With PET-OMat-S (machine-learned potential), we obtain for trigonal Li3TbBi2 [P-3m1] a lowest zone-center optical phonon frequency (negative if imaginary) of 64.83 cm^-1.
Calculations on Zr3AsP2 [P63/mmc] with r²SCAN yield a plasma energy of 3.97 eV, a √⟨v_F²⟩ of 5.00 ×10⁵ m/s, a resistivity–mean free path product (ρλ) of 16.3 ×10⁻¹⁶ Ω m², a minimum unscreened plasma frequency of 3.73 eV, an ω_p,max of 4.42 eV and a ρλ product along the best axis of 13.4 ×10⁻¹⁶ Ω m².
Calculations on tetragonal La2MnIr4Ge3 [P-4m2] with r²SCAN yield a DOS at the Fermi level (SOC included) of 0.55 per eV per atom.
Calculations on a Na atom occupying a Ta lattice site in wolframite-type gallium tantalate [P2/c] (sublattice concentration 1/8) with r²SCAN (remark: doubtful) yield a net spin magnetisation per cell of 4 μ_B.
With r²SCAN, we obtain for monoclinic BaMg3GeN4 [Cm] a compression modulus of 113 GPa.
With r2SCAN+rVV10, we obtain for tetragonal Eu2HI2F [P-4m2] a formation energy relative to the convex hull of 2 meV atom⁻¹, a cohesive energy of 4.03 eV per atom, a ρ of 6.34 g/cm³ and a DFT+SOC formation energy of -2.193 eV per atom.
Calculations on hexagonal Y3Au2Al3 [P-62m] with r²SCAN yield a hyperbolic bandwidth of 0.00 eV and a ⟨ε_2^inter⟩ (800–2500 nm) of 44.
Calculations on monoclinic zinc(II) selenide (ZnSe) [Cm] with r²SCAN yield a unit-cell parameter a of 6.930 Å, a unit-cell parameter b of 4.003 Å, a unit cell dimension c of 10.11 Å, a ρ of 5.268 g/cm³, a mean distance to the closest neighbouring atom of 2.453 Å and an average nearest-neighbor distance around Zn (CN = 4) of 2.454 Å. When ZnSe (zincblende, F-43m) is measured, the density is 5.27 g/cm³.
Calculations on rhombohedral Co7BeSi3 [R3m] with PBEsol yield a modulus of elasticity in shear of 107 GPa and a Young modulus of 280 GPa.
Calculations on orthorhombic Zr2Ta2O9 [Amm2] with HSE06 yield a total magnetic moment per atom of 0.0 μ_B/atom.
With SCAN+rVV10, we obtain for orthorhombic CuZnRhO4 [Imma] a DOS within ~0.4 eV of E_F of 0.584 states/eV per atom.
With r²SCAN, we obtain for MnRh2Se4 [Fd-3m] a formation energy relative to the convex hull of 0.0 meV atom⁻¹, a cohesive energy of 4.10 eV per atom and a ρ of 6.59 g/cm³.
Calculations on trigonal CaPuIrO6 [P-31c] with r²SCAN yield an in-plane electron effective mass m*_ab of 1.7 m_0.
With r²SCAN, we obtain for tetragonal HfZr2Au [P4/mmm] a hafnium 5d density of states at the Fermi energy per eV per hafnium atom of 0.36, a zirconium 4d density of states at the Fermi energy per eV per zirconium atom of 0.85 and a gold 5d density of states at the Fermi energy per eV per gold atom of 0.048.
With r²SCAN, we obtain for calcium carbonate-IIIb an elastic constant C11 of 164 GPa, an elastic constant C12 of 47.2 GPa, an elastic constant C13 of 52.8 GPa, an elastic constant C22 of 158 GPa, an elastic constant C23 of 28.3 GPa and an elastic constant C33 of 127 GPa.
Calculations on Sr4As2N [I4/mmm] with r²SCAN yield a paramagnetic Curie temperature θ_p of 310 K.
Calculations on cubic ScCo3B [Pm-3m] with r²SCAN yield an enthalpy of formation of -0.3 eV per atom.
With r²SCAN, we obtain for monoclinic AuAsO4 [C2/c] a single-axis rms displacement u_rms (Au, 0 K) of 0.032 Å, a single-axis rms displacement u_rms (As, 0 K) of 0.037 Å and a single-axis rms displacement u_rms (O, 0 K) of 0.061 Å.
Calculations on rhombohedral PdZrF6 [R-3] with r2SCAN+rVV10 yield a ρ of 4.54 g/cm³, an energy relative to the most stable decomposition products of 63 meV atom⁻¹ and a cohesive energy of 5.00 eV per atom.
With r2SCAN+SOC, we obtain for Cu2HgGeTeSe3 [Cm] (remark: The undoped crystal's own electrons and holes change the coefficient by 10 μV/K or more up to 10¹⁹ per cm³ at 300 K, up to 10²⁰ at 600 K and up to 10²⁰ at 900 K, and the second set's often at heavier doping and lower temperature too. Those values, of which some even have their sign reversed, hang on the overlap, and on giving electrons and holes the same relaxation time. r2SCAN can close a real gap. HSE06 gives these bands a gap of 0.38 eV) a smallest principal value of intrinsic σ/τ at 300 K of 1.2 ×10¹⁸ per Ω m s, a smallest principal value of intrinsic σ/τ at 600 K of 3.0 ×10¹⁸ per Ω m s and a smallest principal value of intrinsic σ/τ at 900 K of 5.6 ×10¹⁸ per Ω m s.
Calculations on N on Se's site in AgCd2InSe4 [I-42m] with DD-RSH-CAM yield a (0/−) CTL above the VBM of 0.56 eV and a (0/−) CTL below the CBM of 1.08 eV.
Calculations on tetragonal zirconium fluoride (ZrF4) [I4_1/amd] with r²SCAN yield a formation energy relative to the convex hull of 49 meV atom⁻¹, a cohesive energy of 5.84 eV per atom and a ρ of 4.59 g/cm³. In the lab, ZrF4 (C2/c) shows a cohesive energy of 5.85 eV per atom (heats of formation). In the lab, ZrF4 (monoclinic, C2/c) shows a density of 4.6 g/cm³ (single crystal).
Calculations on triclinic C19H16ClNO [P-1] with r2SCAN+rVV10 yield an energy separation between the two highest valence bands of 0.21 eV.
Calculations on a (010) slab of orthorhombic bismuth indate (BiInO3) [Pnma] (terminated by half a layer of BiO, with O beneath) with r²SCAN yield a computed surface electronic gap of 2.90 eV.
Calculations on monoclinic KMnInI4 [P2_1/m] with r2SCAN+U+rVV10 yield an average on-site plus induced spin moment μ_s per Mn of 5 μ_B.
With r2SCAN+U and HSE06, we obtain for orthorhombic CuFeO(PO4) [Pnma] a highest infrared-active longitudinal optical mode frequency of 1177 cm^-1.
Calculations on ScFeGe [P-62m] with r²SCAN (remark: may be too low, without LO-TO splitting) yield a max. phonon frequency of 311 cm^-1.
With r²SCAN, we obtain for Y3ScC2S2 [P3m1] a formation energy relative to the convex hull of 49 meV atom⁻¹, a cohesive energy of 6.18 eV per atom and a ρ of 4.55 g/cm³.
With r2SCAN+rVV10, we obtain for monoclinic C9H10O3 [P2_1] a B/G of 1.85, a longitudinal sound velocity of 3.93 km s⁻¹, a transverse acoustic velocity of 2.20 km s⁻¹, an average sound speed v_avg of 2.45 km s⁻¹, a characteristic Debye temperature Θ of 351 K and a theoretical minimum κ_L of 1.1 W/mK.
Calculations on GeRuSe [Pmn21] with r²SCAN yield a compression modulus of 138 GPa.
Calculations on AgGa5Te8 [C2] with r2SCAN+rVV10 shifted to the HSE06 gap yield a computed absorption onset energy minus bandgap of 0.82 eV, an energy at which direct absorption first reaches 10 per micrometre of 2.10 eV, an α_dir(589 nm) of 10 per μm and an ideal solar conversion efficiency of a 0.5 micron thick PV cell without phonon-assisted absorption of 15.2 %.
With r²SCAN, we obtain for ScGaS3 [Pnma] a mean on-site force constant Φ_ii of Sc of 141 N/m, a mean on-site force constant Φ_ii of Ga of 182 N/m and a mean on-site force constant Φ_ii of S of 137 N/m.